DFT results

r2SCAN meta-GGA run on AgAu4Zn2 [I4/mmm] finished: average atomic basin volume of silver from Bader analysis = 14.9 Å^3, average atomic basin volume of gold from Bader analysis = 21.0 Å^3, average atomic basin volume of zinc from Bader analysis = 12.8 Å^3
r²SCAN+rVV10 run on CsCaSb [P4/nmm] finished: Pugh's ratio B/G = 2.19, v_l = 2.89 km s⁻¹, transverse speed of sound = 1.54 km s⁻¹, mean acoustic wave velocity = 1.72 km s⁻¹, Debye temperature = 147 K, minimal lattice thermal conductivity (k_min) = 0.27 W/m-K
r2SCAN meta-GGA run on Sc2CrRu3 [P63/mmc] finished: reflectance at a wavelength of 450 nm = 60 %, reflectance at a wavelength of 550 nm = 62 %, reflectance at a wavelength of 633 nm = 65 %, reflectance at a wavelength of 650 nm = 65 %
r2SCAN meta-GGA run on Ta4NbB6 [Cmmm] finished: average Bader charge of Ta = 1.16 e, average Bader charge of Nb = 1.43 e, average Bader charge of B = -1.01 e
r²SCAN+rVV10 with HSE06 band edges run on tetragonal tin monoxide (001) deposited on tetragonal copper indium sulfide (110) finished: valence band lineup (SnO measured from CuInS2) = 0.446 eV, conduction band lineup (SnO measured from CuInS2) = -0.500 eV
HSE06 hybrid DFT run on C10H5FO3 [P-1] finished: calculated bandgap = 2.86 eV
r²SCAN+rVV10 run on La5SnSb4 [I4/m] finished: interband contribution to ε_2 at 3 eV = 10, interband contribution to ε_2 at 5 eV = 8.8
GGA-PBEsol run on Au2Pd [I4/mmm] finished: in-plane ρ_0 × λ (⊥ c) = 11.66 10⁻¹⁶ Ω m², c-axis resistivity–mean free path product = 9.284 10⁻¹⁶ Ω m²